Computed values

Q: What does MACE-MPA-0 (machine-learned potential) give for SrMgS2O8 (R-3, No. 148) (under biaxial strain of -1.5% in the (0001) plane)?
A: The mean atomic volume is 12 A^3/atom.

Q: What does DFT-r2SCAN give for MoCr4Pt (F-43m, No. 216)?
A: The DOS(EF) (with SOC) is 0.93 per eV per atom.